Computed values

1. ZrMn4P2 (P42/mnm): DFT (r2SCAN) ΔHf -0.69 eV atom⁻¹
2. Al3Sc2In2N7 (I4/mmm): DFT (PBEsol) average electron effective mass 0.28 m0
3. Pm-3m FeNi3(111) on P-3m1 Sb2Te(0001): r2SCAN+rVV10 work of interfacial separation 1.73 J/m^2, shortest distance across the interface 2.56 Å, ΔΦ (film relative to the substrate) 0.81 eV
4. CsYSnTe3 (#11): r2SCAN+rVV10 hole effective mass along the b axis 0.74 m0, hole effective mass mh* at 2° to the [101] axis 0.87 m0, hole effective mass mh* at 11° to the [10−1] axis 21 m0